Simulation summary

ordered GeTe0.5Se0.5 (R-3m, No. 166) was studied in r²SCAN + spin-orbit coupling (remark: The undoped crystal's own electrons and holes change the coefficient by 10 μV/K or more up to 10¹⁸ per cm³ at 600 K and up to 10¹⁹ at 900 K, and the second set's often at heavier doping and lower temperature too. Those values hang on the gap, and on giving electrons and holes the same relaxation time. r2SCAN usually makes a gap too narrow. HSE06 gives these bands a gap of 0.44 eV), where its intrinsic charge-carrier density (n_i, 300 K) equals 5.8e+16 cm^-3, its intrinsic charge-carrier density (n_i, 600 K) equals 1.8e+18 cm^-3 and its intrinsic charge-carrier density (n_i, 900 K) equals 1.1e+19 cm^-3.
B1 YN was studied in HSE06 + spin-orbit coupling, where its intrinsic charge-carrier density (n_i, 600 K) equals 1.7e+15 cm^-3 and its intrinsic charge-carrier density (n_i, 900 K) equals 1.1e+17 cm^-3.
ScH3 (Fm-3m) was studied in r²SCAN + spin-orbit coupling (remark: The undoped crystal's own electrons and holes change the coefficient by 10 μV/K or more up to 10²¹ per cm³ at 300 K, up to 10²¹ at 600 K and up to 10²¹ at 900 K, and the second set's often at heavier doping and lower temperature too. Those values, of which some even have their sign reversed, hang on the overlap, and on giving electrons and holes the same relaxation time. r2SCAN can close a real gap. HSE06 gives these bands no gap), where its intrinsic charge-carrier density (n_i, 300 K) equals 1.5e+21 cm^-3, its intrinsic charge-carrier density (n_i, 600 K) equals 1.6e+21 cm^-3 and its intrinsic charge-carrier density (n_i, 900 K) equals 1.8e+21 cm^-3.
Within r²SCAN + spin-orbit coupling, NaCl-type ErBi (remark: The undoped crystal's own electrons and holes change the coefficient by 10 μV/K or more up to 10²¹ per cm³ at 300 K, up to 10²¹ at 600 K and up to 10²¹ at 900 K, and the second set's often at heavier doping and lower temperature too. Those values, of which some even have their sign reversed, hang on the overlap, and on giving electrons and holes the same relaxation time. r2SCAN can close a real gap. In the DFT code and without spin-orbit coupling, HSE06 gives these bands no gap) is found to have an intrinsic charge-carrier density (n_i, 300 K) of 6.4e+20 cm^-3, an intrinsic charge-carrier density (n_i, 600 K) of 6.5e+20 cm^-3 and an intrinsic charge-carrier density (n_i, 900 K) of 6.8e+20 cm^-3.
SrAg2SnSe2S2 (C2, No. 5) was studied in r²SCAN + spin-orbit coupling (remark: The undoped crystal's own electrons and holes change the coefficient by 10 μV/K or more up to 10¹⁸ per cm³ at 600 K and up to 10¹⁹ at 900 K, and the second set's often at heavier doping and lower temperature too. Those values hang on the gap, and on giving electrons and holes the same relaxation time. r2SCAN usually makes a gap too narrow. HSE06 gives these bands a gap of 0.83 eV), where its intrinsic charge-carrier density (n_i, 300 K) equals 4.5e+15 cm^-3, its intrinsic charge-carrier density (n_i, 600 K) equals 4.7e+17 cm^-3 and its intrinsic charge-carrier density (n_i, 900 K) equals 3.1e+18 cm^-3.
KMo3S3 (P63/m) was studied in r²SCAN + spin-orbit coupling (remark: The undoped crystal's own electrons and holes change the coefficient by 10 μV/K or more up to 10²⁰ per cm³ at 300 K, up to 10²⁰ at 600 K and up to 10²⁰ at 900 K, and the second set's often at heavier doping and lower temperature too. Those values, of which some even have their sign reversed, hang on the overlap, and on giving electrons and holes the same relaxation time. r2SCAN can close a real gap. HSE06 gives these bands no gap), where its intrinsic charge-carrier density (n_i, 300 K) equals 4.3e+19 cm^-3, its intrinsic charge-carrier density (n_i, 600 K) equals 6.6e+19 cm^-3 and its intrinsic charge-carrier density (n_i, 900 K) equals 9.6e+19 cm^-3.
Rb2SiAs2 (Ibam, No. 72) was studied in r²SCAN + spin-orbit coupling, where its intrinsic charge-carrier density (n_i, 900 K) equals 4.7e+16 cm^-3.
KPt2Se3 (R-3m, No. 166) was studied in HSE06 + spin-orbit coupling, where its intrinsic charge-carrier density (n_i, 900 K) equals 2.3e+16 cm^-3.
Within r²SCAN + spin-orbit coupling, Rb2TeSe2 (Cmc2_1, No. 36) (remark: The undoped crystal's own electrons and holes change the coefficient by 10 μV/K or more up to 10¹⁹ per cm³ at 900 K, and the second set's often at heavier doping and lower temperature too. Those values hang on the gap, and on giving electrons and holes the same relaxation time. r2SCAN usually makes a gap too narrow. HSE06 gives these bands a gap of 1.41 eV) is found to have an intrinsic charge-carrier density (n_i, 600 K) of 1.2e+16 cm^-3 and an intrinsic charge-carrier density (n_i, 900 K) of 5.5e+17 cm^-3.
Within r²SCAN + spin-orbit coupling, NaSrAs (P-62m, No. 189) is found to have an intrinsic charge-carrier density (n_i, 900 K) of 3.9e+15 cm^-3.
Ca3LaP2N (Immm, No. 71) was studied in HSE06 + spin-orbit coupling, where its intrinsic charge-carrier density (n_i, 900 K) equals 9.4e+15 cm^-3.
Within r²SCAN + spin-orbit coupling, TlTmSe2 (R-3m, No. 166) is found to have an intrinsic charge-carrier density (n_i, 900 K) of 3.8e+16 cm^-3.